Q: What does DFT-r2SCAN give for olivine-type LiInGeO4 (T = 300 K)?
A: The median free path (heat carriers) is 27 nm, the median speed (heat carriers) is 3.0 km/s and the median lifetime (heat carriers) is 8.8 ps.

Task: estimate the DFT-r2SCAN result for triclinic CeHf7O16 (space group P-1) (T = 600 K).
Answer: median free path (heat carriers) 13 nm, median speed (heat carriers) 2.8 km/s and median lifetime (heat carriers) 4.2 ps

Task: estimate the DFT-r2SCAN result for trigonal Sr3Ga3Ge2SbO14 (space group P321) (T = 600 K).
Answer: median free path (heat carriers) 3.1 nm, median speed (heat carriers) 2.5 km/s and median lifetime (heat carriers) 1.3 ps

Task: estimate the r2SCAN+rVV10 result for orthorhombic HgZnTe2 (space group Pmn2_1) (T = 300 K).
Answer: median free path (heat carriers) 10 nm, median speed (heat carriers) 1.4 km/s and median lifetime (heat carriers) 6.6 ps